Within PBE+U, Eu3Ru2Ge3 (Cmcm) is found to have a cell volume (32 atoms) of 730.2 Å³.
SiGe (P3m1) was studied in GFN1-xTB (tight binding), where its cell volume equals 231.5 Å³ and its number of formula units Z equals 5.
tetragonal PbTiO3 (P4mm) was studied in PET-OMat-S (machine-learned potential) (remark: doubtful: it relaxed to a cell whose proportions differ from the given one's by over 8%), where its cell volume equals 70.09 Å³ and its number of formula units Z equals 1.
Zr2InN MAX phase was studied in r²SCAN+SOC, where its cell volume (8 atoms) equals 139.8 Å³.